First-principles data

When Sc3Zr intermetallic [Imm2, No. 44] is calculated with r2SCAN, the local magnetic moment on Zr is -0.08 μ_B.
We ran r2SCAN on rubidium thallium plutonium oxide (Rb2Tl3PuO6) [C2/m, No. 12] and found that its local magnetic moment on Pu is 1.12 μ_B.
We ran r²SCAN+rVV10 on protactinium bromide (PaBr3) [P-1, No. 2] and found that its local magnetic moment on Pa is 1.43 μ_B.
When LiAmO2 [Pnma] is calculated with r2SCAN, the local magnetic moment on Am is 5.37 μ_B.
When copper manganese aluminum selenide (Cu2MnAlSe4) [I-42m, No. 121] is calculated with r2SCAN, the local magnetic moment on Cu is -0.17 μ_B, the local magnetic moment on Mn is 4.14 μ_B and the local magnetic moment on Se is -0.05 μ_B.
When TiNi2Pd6 [C2/m] is calculated with r2SCAN, the local magnetic moment on Ti is -0.16 μ_B and the local magnetic moment on Ni is 0.80 μ_B.
When vanadium iron nitride (V4Fe2N) [Fd-3m, No. 227] is calculated with r2SCAN, the local magnetic moment on Fe is 2.28 μ_B.
We ran r²SCAN+U on thallium cerium cobalt fluoride (TlCeCoF6) [P-31c, No. 163] and found that its local magnetic moment on Ce is 0.94 μ_B and its local magnetic moment on Co is 2.65 μ_B.
We ran r2SCAN on Eu(BH4)2 [Fdd2] and found that its local magnetic moment on Eu is 6.72 μ_B.
We ran r²SCAN+U+rVV10 on FeBr2·4H2O [P2_1/c, No. 14] and found that its local magnetic moment on Fe is 3.47 μ_B.
We ran r2SCAN on NiPd2 intermetallic [I4/mmm, No. 139] and found that its local magnetic moment on Ni is 1.08 μ_B and its local magnetic moment on Pd is 0.32 μ_B.
When CrFe4Co [P4/mmm] is calculated with r2SCAN, the local magnetic moment on Cr is -1.15 μ_B and the local magnetic moment on Co is 1.96 μ_B.
When TlCu(CO3)(OH) [P6_3/m, No. 176] is calculated with r²SCAN+U+rVV10, the local magnetic moment on Cu is 0.73 μ_B.
When Fe2Ti3W(PO4)6 [P1] is calculated with r²SCAN+U, the local magnetic moment on W is -1.43 μ_B.
When Lu2CuGe4O12 [P-1, No. 2] is calculated with r²SCAN+U, the local magnetic moment on Cu is 0.74 μ_B.
We ran r²SCAN+U on thorium plutonium bromide (ThPuBr6) [R-3, No. 148] and found that its local magnetic moment on Th is 0.07 μ_B and its local magnetic moment on Pu is 5.54 μ_B.
When Fr2KEuBr6 [Fm-3m] is calculated with r²SCAN+rVV10, the local magnetic moment on Eu is 6.22 μ_B and the local magnetic moment on Br is -0.04 μ_B.
When calcium chromium fluoride (CaCrF5) [P2_12_12_1, No. 19] is calculated with r²SCAN+U, the local magnetic moment on Cr is 2.37 μ_B.
We ran r²SCAN+U on Ce2(SeO3)3 [Pnma] and found that its local magnetic moment on Ce is 0.95 μ_B.
We ran r²SCAN+U on lithium cerium tin bromide (LiCeSnBr6) [P-31c, No. 163] and found that its local magnetic moment on Ce is 1.01 μ_B.
We ran r²SCAN+rVV10 on AmBr3 [Cmcm] and found that its local magnetic moment on Am is 5.89 μ_B.
We ran r²SCAN+rVV10 on barium europium magnesium antimonide (BaEuMgSb2) [Cmc2_1, No. 36] and found that its local magnetic moment on Eu is 6.88 μ_B.
We ran r²SCAN+U on Pb2Cu(BO3)2 [P2_1/c, No. 14] and found that its local magnetic moment on Cu is 0.70 μ_B.
When calcium silver nickel fluoride (CaAg2NiF6) [Pmmn, No. 59] is calculated with r²SCAN+U, the local magnetic moment on Ni is 1.75 μ_B.